Computed values

Al2.5Rh1.5C3 (R-3m), random alloy by DFT (r2SCAN) (remark: The cell didn't keep the structure that is given, since its atoms moved up to 0.9 Å from their sites, so its values are those of a distorted form) -> mixing energy 209.9 meV per atom, regular-solution interaction parameter 1.567 eV per shared site, mass density 5.21 g/cc, excess volume relative to Vegard's law 0.5 %
(GaxRh1−x)2Se3 (x = 0.75) (Cc, no. 9), configurationally random alloy by DFT (r2SCAN) (remark: The cell didn't keep the structure that is given, since its atoms moved up to 1.0 Å from their sites, so its values are those of a distorted form) -> mixing energy 82.0 meV per atom, regular-solution interaction parameter 1.094 eV per shared site, mass density 5.32 g/cc, excess volume relative to Vegard's law 2.2 %
Pt(Se1−xSx)2 (x = 0.8855) (P-3m1, no. 164), configurationally random alloy by r2SCAN+rVV10 -> mixing energy 3.2 meV per atom, regular-solution interaction parameter 0.047 eV per shared site, mass density 7.85 g/cc, excess volume relative to Vegard's law 0.4 %
Sr3Si0.75Ge0.25O (Pnma, no. 62), configurationally random alloy by r2SCAN+rVV10 -> mixing energy 0.0 meV per atom, regular-solution interaction parameter 0.000 eV per shared site, mass density 4.17 g/cc, excess volume relative to Vegard's law 0.0 %